At the r2SCAN+rVV10 level, SrHgO2 [P63/mmc] shows a cell volume V (8 atoms) of 158.9 Å³.

At the r2SCAN+rVV10 level, Sr2SnSe2S2 [P2_1/m] shows a cell volume V of 388.8 Å³, a number of atoms in the cell of 14 and a volume per atom of 27.77 Å³.

According to DFT (r2SCAN), HfZr2NiAg2Al3 [Amm2] has a cell volume V (Z = 2) of 316.8 Å³.

According to DFT (PBEsol), ZnTiN2 [P3m1] has a cell volume V (Z = 1) of 41.70 Å³ and a volume per atom of 10.43 Å³.

According to PET-OMat-S (machine-learned potential), Cs2TlMnCl6 [Fm-3m] has a cell volume V (40 atoms) of 1281 Å³.

According to DFT (r2SCAN), Co3FeNbTe4 [Cm] has a cell volume V of 374.4 Å³ and a number of atoms in the cell of 18.

At the MACE-MPA-0 (machine-learned potential) level, Hf5VRu4 [P4/mmm] (remark: not the ground state) shows a cell volume V of 172.2 Å³ and a number of atoms in the cell of 10.

According to DFT (r2SCAN), Sc4CS3 [Pnnm] has a cell volume V of 266.2 Å³, a number of atoms in the cell of 16 and a volume per atom of 16.64 Å³.

According to DFT (r2SCAN), K3Ac(PO4)2 [P2_1/m] has a cell volume V (28 atoms) of 422.0 Å³.

According to DFT (r2SCAN), TiBe2Ga [Fm-3m] has a cell volume V (16 atoms) of 189.0 Å³.

At the r2SCAN+rVV10 level, BaGaSiH [P3m1] shows a cell volume V (Z = 1) of 81.84 Å³ and a volume per atom of 20.46 Å³.

According to DFT (PBEsol), GaAl2P2As [Cm] has a cell volume V of 253.8 Å³ and a number of formula units Z of 2.

According to WC, Sr2Hg2PAs [P-6m2] has a cell volume V of 154.1 Å³, a number of formula units Z of 1 and a volume per atom of 25.68 Å³.

At the DFT (PBE) level, YScInN3 [P3m1] shows a cell volume V of 78.42 Å³ and a number of atoms in the cell of 6.

At the optPBE-vdW level, rock-salt LaSe [Fm-3m] shows a cell volume V of 230.4 Å³, a number of formula units Z of 4 and a volume per atom of 28.80 Å³.

According to DFT (r2SCAN), Fe7Ta3O18 [P312] has a cell volume V of 336.0 Å³, a number of atoms in the cell of 28 and a volume per atom of 12.00 Å³.

At the DFT (r2SCAN) level, Ca4PdO6 [R-3c] shows a cell volume V (hexagonal axes) of 834.2 Å³ and a number of formula units Z of 6.

According to r2SCAN+D4, C6H4NBr2Cl [Pnma] has a cell volume V (56 atoms) of 808.1 Å³.

According to EAM (force field), TiTa2Mo [Fm-3m] has a cell volume V of 277.8 Å³ and a number of formula units Z of 4.

At the DFT (r2SCAN) level, In5Al2N3As4 [R3m] shows a cell volume V (hexagonal axes, Z = 3) of 879.7 Å³.

According to hybrid DFT (HSE06), InAl2 [R-3m] has a cell volume V (hexagonal axes) of 209.8 Å³, a number of atoms in the cell of 9 and a volume per atom of 23.31 Å³.

According to PET-OMat-S (machine-learned potential), AuMn [Pm-3m] (remark: not the ground state) has a cell volume V (2 atoms) of 33.13 Å³ and a volume per atom of 16.57 Å³.

At the DFT (r2SCAN) level, La4Cu3ReO12 [Pmmn] shows a cell volume V of 603.2 Å³, a number of atoms in the cell of 40 and a volume per atom of 15.08 Å³.

According to DFT (r2SCAN), LiNO3 [R-3c] has a cell volume V (hexagonal axes) of 280.0 Å³ and a number of atoms in the cell of 30.

According to DFT (r2SCAN), Cu2In2Se3S [C2] has a cell volume V of 378.9 Å³ and a number of formula units Z of 2.

According to DFT (PBEsol), HfRuRhIn [P4_2/mmc] has a cell volume V (Z = 2) of 129.7 Å³ and a volume per atom of 16.21 Å³.

According to DFT (r2SCAN), chalcopyrite CuGaS2 has a cell volume V (Z = 4) of 297.0 Å³.

At the r2SCAN+rVV10 level, NiRh2Sb3 [P6_3/mcm] shows a cell volume V of 220.8 Å³ and a number of atoms in the cell of 12.

According to DFT (r2SCAN), FeNiB [Fmmm] has a cell volume V of 212.8 Å³ and a number of formula units Z of 8.

At the MS1 level, InRhTe2 [R-3m] shows a cell volume V (hexagonal axes) of 355.2 Å³ and a number of formula units Z of 3.

At the DFT (r2SCAN) level, EuNaInHg [P4/nmm] shows a cell volume V (8 atoms) of 219.1 Å³ and a volume per atom of 27.39 Å³.

At the DFT (r2SCAN) level, Mn2Ni [I4/mmm] shows a cell volume V (Z = 2) of 78.48 Å³ and a volume per atom of 13.08 Å³.